DFT results

| Formula | Symmetry | Theory | Result |
|---|---|---|---|
| ordered Ta₀.₅Nb₀.₅Ir₃ | No. 187 | DFT (r2SCAN) | cell parameter a 5.550 Å; unit-cell parameter c 4.463 Å; ρ_calc 19.91 g cm⁻³; average nearest-neighbor distance ⟨dNN⟩ 2.739 Å |
| SmTiGe | I4/mmm | DFT (r2SCAN) | bare plasma frequency ωpl 2.48 eV; root-mean-square Fermi velocity 3.54 ×10⁵ m/s; figure of merit ρ0λ 30.8 ×10⁻¹⁶ Ω m²; plasma frequency along the direction where it is lowest 1.75 eV; maximum plasma frequency 2.77 eV; resistivity–mean free path product along the best axis 24.7 ×10⁻¹⁶ Ω m² |